Computed values

Within HSE06 + SOC, holes in VTaBaO6 in #143 is found to have a maximum power factor per unit relaxation time (PF/τ) at 300 K of 16 ×10¹⁰ W/(m K² s), a maximum power factor per unit relaxation time (PF/τ) at 600 K of 29 ×10¹⁰ W/(m K² s) and a maximum power factor per unit relaxation time (PF/τ) at 900 K of 31 ×10¹⁰ W/(m K² s).
Within r2SCAN, CaP5 in #11 is found to have a mean net atomic charge of Ca from Bader analysis of 1.47 e and a mean net atomic charge of P from Bader analysis of -0.29 e.
Ni5HfP in #123 was studied in r2SCAN, where its shear modulus equals 67.1 GPa, its tensile modulus equals 181 GPa, its Poisson's coefficient ν equals 0.35, its theoretical density equals 9.74 g cm⁻³, its bulk modulus −V(∂P/∂V) equals 198 GPa and its universal anisotropy index A^U equals 0.23.
Within r2SCAN + SOC, holes in Zn3CdS4 in #215 is found to have a thermoelectric power at 900 K and a carrier density of 1e+18 cm⁻³ of 754 uV/K, a thermoelectric power at 900 K and a carrier density of 1e+19 cm⁻³ of 556 uV/K, a thermoelectric power at 900 K and a carrier density of 1e+20 cm⁻³ of 359 uV/K and a thermoelectric power at 900 K and a carrier density of 1e+21 cm⁻³ of 173 uV/K.
La3Ni8Ag in R3m was studied in r2SCAN, where its ⟨V_Bader⟩(La) equals 18.9 Å^3, its ⟨V_Bader⟩(Ni) equals 13.8 Å^3 and its ⟨V_Bader⟩(Ag) equals 17.8 Å^3.
A Zn-on-Ti antisite defect in LiNbO3-type TiZnO3 in #161 (at the chemical potential limit most favorable to the defect) was studied in r2SCAN with HSE06 band edges, where its formation energy (E_F = E_g/2) equals 0.57 eV.
Sn3Zn3Zr2 in #47 was studied in PBEsol, where its average DOS within approximately ±0.4 eV of the Fermi level equals 0.464 states/eV per atom.
Rb2Sn(OH)6 in R-3 was studied in r2SCAN, where its electron density-of-states effective mass equals 0.43 m0, its effective density of states in the conduction band at 300 K equals 7e+18 per cm³, its energy separation between the two lowest conduction bands equals 3.43 eV, its effective mass of holes equals 10 m0, its effective hole mass for density of states calculations equals 21 m0 and its effective density of states in the valence band at 300 K equals 2.4e+21 per cm³.